Calculated properties

Mg2Sc2Li in I4/mmm by r²SCAN → conventional cell volume 222.7 Å³, number of formula units Z 2
rhombohedral InKO$_{2}$ in R$\bar{3}$m, rhombohedral by B3LYP → conventional cell volume (hexagonal axes, 12 atoms) 179.1 Å³
rhombohedral Al$_{4}$NAs$_{2}$P in R3m, rhombohedral by r²SCAN → conventional cell volume (hexagonal axes, Z = 3) 454.4 Å³
triclinic P$_{2}$H$_{6}$SSe in P$\bar{1}$, triclinic by r²SCAN+D4 → conventional cell volume 307.2 Å³, number of atoms in the cell 20
orthorhombic V$_{2}$Zr$_{2}$CN$_{3}$ in Cmmm, orthorhombic by GGA-PBEsol → conventional cell volume 168.4 Å³, number of formula units Z 2
NiFeS in Cmcm by r²SCAN+rVV10 → conventional cell volume 180.7 Å³, number of atoms in the cell 12, volume per atom 15.06 Å³
tetragonal NiCaC in P4$_{2}$/mmc, tetragonal by HSE06 → conventional cell volume (Z = 2) 94.74 Å³
orthorhombic V$_{3}$TiO$_{8}$ in Pmmm, orthorhombic by PET-OMat-S (machine-learned potential) → conventional cell volume (12 atoms) 124.7 Å³
monoclinic Pb$_{7}$O$_{7}$BBr$_{3}$ in C2/c, monoclinic by r²SCAN → conventional cell volume 3142 Å³, number of atoms in the cell 144, volume per atom 21.82 Å³
rhombohedral ZrPbO$_{3}$ in R3c, rhombohedral by GGA-PBEsol → conventional cell volume (hexagonal axes, Z = 6) 426.6 Å³
trigonal InRaO$_{6}$I in P312, trigonal by r²SCAN+D4 → conventional cell volume (9 atoms) 150.0 Å³
orthorhombic TaTiO$_{4}$ in Cmmm, orthorhombic by GGA-PBEsol → conventional cell volume (Z = 2) 133.2 Å³